Computed values

r²SCAN predicts that half-Heusler SnCoNb has a relative energy of the PbFCl-type form of 268 meV per atom.